1. WMoRu3Rh3 [Amm2]: DFT (PBEsol) density of states within about 0.2 eV of the Fermi level 0.615 states/eV per atom, shear modulus (Hill average) 186.7 GPa, Young's modulus (Hill average) 470.2 GPa, Poisson's ratio (Hill average) 0.260, longitudinal speed of sound in a polycrystal 6.547 km/s, transverse speed of sound in a polycrystal 3.730 km/s
2. Fm-3m PbTe(110) on P63mc BeO(11-20): r2SCAN+rVV10 work of separation 0.36 J/m², shortest distance across 2.99 Å, interface dipole 0.01 eV
3. InMgSr6 [I4/mmm]: r2SCAN meta-GGA mean Bader charge (Sr) 0.64 e, mean Bader charge (Mg) -1.51 e, mean Bader charge (In) -2.30 e
4. BeCl4GaTl [P21/m]: r2SCAN+rVV10 energy above hull 52 meV/atom, cohesive energy 3.41 eV/atom, density 4.12 g/cm³, formation energy with spin-orbit coupling -1.303 eV/atom
5. FeO4Ta [I41md]: r2SCAN+U, for one domain at 0 K size of the longitudinal piezoelectric coefficient d along c 1.4 pC/N
6. KNiGa2(PO4)3·2H2O [C2/c]: r2SCAN+U electron mass (at 4° from [10−1]) 37 m_e
7. SiO2(110) [I-42d]/monoclinic BiVO4(010) stack: r2SCAN+rVV10 with HSE06 band edges valence offset (film less substrate) -1.72 eV, conduction offset (film less substrate) 2.97 eV
8. BrCl3Cs2Sn [I4mm]: r2SCAN+rVV10 calculated least direct gap with spin-orbit coupling 1.42 eV
9. KMgHBr2 [P4/mmm]: r2SCAN meta-GGA energy above hull 61 meV/atom, cohesive energy 2.85 eV/atom, density 3.20 g/cm³
10. ZnAl2GeN4 [I-42m], electrons: r2SCAN with spin–orbit coupling Seebeck coefficient at 600 K (doping 1e+18 per cm³) -420 μV/K, Seebeck coefficient at 600 K (doping 1e+19 per cm³) -228 μV/K, Seebeck coefficient at 600 K (doping 1e+20 per cm³) -79 μV/K
11. Al4Mo11Nb [Amm2]: r2SCAN meta-GGA lattice constant a 4.967 Å, lattice constant b 9.925 Å, lattice constant c 9.928 Å
12. La2S5Zr [Pnma], (001) surface plane, terminated by 3 S, with S, Zr, La2S, La2S, Zr, S, 3 S and 2 S beneath: r2SCAN meta-GGA outer atoms move out from slab middle (S) 0.06 Å
13. AgBaO4 [P-1]: HSE06 hybrid DFT lowest optical phonon at the zone centre (negative if imaginary) 59.24 cm⁻¹
14. La2O3 [R-3c], (0001) surface plane, 5.1 Å thick film: HISS+SOC (remark: doubtful: it includes the strain energy of another functional's geometry) surface energy 0.98 J/m2
15. MoSe4V [P-6m2]: BEEF-vdW formation energy -0.65 eV/atom
16. antifluorite Na2Se [Fm-3m], fluorine dopant on a selenium site: HSE06 hybrid DFT transition level above valence band (+1/0) 2.66 eV, transition level below conduction band (+1/0) 0.39 eV